Computed values

formula & space group & system & theory & γ [mJ/(mol K²)] \\
\hline
cubic Rh3Sn & Pm-3m & - & PBEsol+DMFT & 10.364 \\
tetragonal Mn2AlGaN & P4/mmm & on the lattice of Mn2RuGaN & PBEsol+DMFT & 52.65 \\
monoclinic Pd5Ni & C2/m & - & PBEsol+DMFT & 39.576 \\
trigonal ZrMoCN & P31m & - & PBEsol+DMFT & 5.340 \\